DFT results

| Compound | Space group | Functional | Isochoric specific heat capacity (298 K) [J/g·K] |
|---|---|---|---|
| langasite-type TaGa3Ba3Si2O14 | - | r²SCAN | 0.390 |
| CdGeP2 chalcopyrite | - | r²SCAN | 0.360 |
| ZrCaO3 | R-3 | r²SCAN | 0.547 |
| Bi6CoO16S2 | C2 | r2SCAN+U | 0.289 |
| Sr6YGaB6O18 | R-3 | r²SCAN | 0.522 |
| alpha-RbN3 | - | r²SCAN | 0.571 |
| SnBi2SrS6 | R3 | r2SCAN+rVV10 | 0.287 |
| HfSrN2 | P4/nmm | r²SCAN | 0.275 |
| SnCa2Te3 | Immm | r2SCAN+rVV10 | 0.250 |
| HT-clinoenstatite MgSiO3 | - | r²SCAN | 0.801 |
| Be2CaAs2 | P-3m1 | r²SCAN | 0.514 |
| CuRb2Cl4 | Cmce | r2SCAN+rVV10 | 0.445 |
| Mg5SrP4 | P-3m1 | r²SCAN | 0.671 |
| MgS2O7 | P-1 | r²SCAN | 0.774 |
| ullmannite-type IrBiTe | - | r²SCAN | 0.136 |
| Ra2H2Te | I4/mmm | r2SCAN+rVV10 | 0.159 |
| MoBa2O5 | Pna21 | r²SCAN | 0.357 |
| AlF3 | Im-3 | r²SCAN | 0.879 |
| Mg2TaVO6 | R3 | r2SCAN+U | 0.498 |
| cubic perovskite SrSiO3 | - | r²SCAN | 0.551 |
| Ga2MgTe2Se2 | P1 | r2SCAN+rVV10 | 0.286 |
| PbNa2I4 | Cmmm | r2SCAN+rVV10 | 0.226 |
| AlSc2YS6 | R3 | r²SCAN | 0.564 |
| SrSO3 | P21/m | r²SCAN | 0.542 |